GdTi0.75Mn0.25O3 (Pnma), random alloy
functional: r2SCAN+U
average titanium–oxygen nearest-neighbour (NN) separation: 2.03 Å
average manganese–oxygen nearest-neighbour (NN) separation: 2.15 Å

Y1.5Bi0.5Ir2O7 (Fd-3m), random alloy
functional: r²SCAN
average yttrium–oxygen nearest-neighbour (NN) separation: 2.38 Å
average bismuth–oxygen nearest-neighbour (NN) separation: 2.44 Å

Pb$_{0.745}$Mg$_{0.255}$S (Fm$\bar{3}$m), chemically disordered alloy
functional: r2SCAN+rVV10
average lead–sulfur nearest-neighbour (NN) separation: 2.96 Å
average magnesium–sulfur nearest-neighbour (NN) separation: 2.73 Å

BaMo$_{0.35}$W$_{0.65}$O$_{4}$ (I4$_{1}$/a), chemically disordered alloy
functional: r²SCAN
average molybdenum–oxygen nearest-neighbour (NN) separation: 1.77 Å
average tungsten–oxygen nearest-neighbour (NN) separation: 1.78 Å

Te(O$_{0.875}$S$_{0.125}$)$_{2}$ (P4$_{1}$2$_{1}$2), chemically disordered alloy
functional: r²SCAN
average tellurium–oxygen nearest-neighbour (NN) separation: 2.01 Å
average tellurium–sulfur nearest-neighbour (NN) separation: 2.49 Å

BaSrNb$_{5}$O$_{9}$ (P4/mmm), chemically disordered alloy
functional: r²SCAN
average barium–oxygen nearest-neighbour (NN) separation: 2.91 Å
average strontium–oxygen nearest-neighbour (NN) separation: 2.88 Å

(Ga$_{0.75}$Al$_{0.25}$)$_{2}$Se$_{3}$ (Cc), chemically disordered alloy
functional: r²SCAN
average gallium–selenium nearest-neighbour (NN) separation: 2.43 Å
average aluminum–selenium nearest-neighbour (NN) separation: 2.41 Å

Pb$_{0.873}$Sn$_{0.127}$S (Fm$\bar{3}$m), chemically disordered alloy
functional: r2SCAN+rVV10
average lead–sulfur nearest-neighbour (NN) separation: 2.97 Å
average tin–sulfur nearest-neighbour (NN) separation: 2.92 Å

LaTi0.5Y0.5O3 (Pnma), random alloy
functional: r2SCAN+U
average titanium–oxygen nearest-neighbour (NN) separation: 2.09 Å
average yttrium–oxygen nearest-neighbour (NN) separation: 2.23 Å